Simulation summary

Compound, Space group, Functional, Result
Mg2CdMoO6, R3, r2SCAN meta-GGA, unit-cell volume (hexagonal axes) 339.3 Å³; number of atoms in the cell 30
Y5Ta2O12, C2/m, r2SCAN+D3(BJ)-ATM, unit-cell volume 506.3 Å³; number of atoms in the cell 38
magnetoplumbite-type BaFe12O19, -, DFT (PBE), unit-cell volume (64 atoms) 695.0 Å³
ordered ZnTe0.75Se0.25, "I-42m, tetragonal", r2SCAN+rVV10, unit-cell volume (16 atoms) 426.7 Å³
Sc2Se3, "Immm, orthorhombic", r2SCAN meta-GGA, unit-cell volume 245.1 Å³; number of atoms in the cell 10; volume per atom 24.51 Å³
Si3Y, "Pm-3m, cubic", MACE-MPA-0 (machine-learned potential), unit-cell volume (Z = 1) 71.97 Å³
AlB2InN4, "Pm, monoclinic", DFT (PBEsol), unit-cell volume 71.95 Å³; number of atoms in the cell 8
chalcopyrite-type N2NaP, -, HSE06 hybrid DFT, unit-cell volume 171.7 Å³; number of atoms in the cell 16